Computed values

RaGdSi4N7 (space group P63mc, no. 186) | r²SCAN | effective density of states at the valence band edge at 300 K: 1.8e+20 cm⁻³ | spacing between the uppermost valence band and the next one of like spin: 0.30 eV | energy spacing ΔE between the α- and β-spin valence-band tops: 0.08 eV